Calculated properties

r²SCAN+rVV10 run on NaGe2HO (space group P-3m1, No. 164) finished: total spin moment per formula unit = 0.00 μB
r²SCAN run on AgCuO2 (space group R3, No. 146) finished: total spin moment per formula unit = 0.00 μB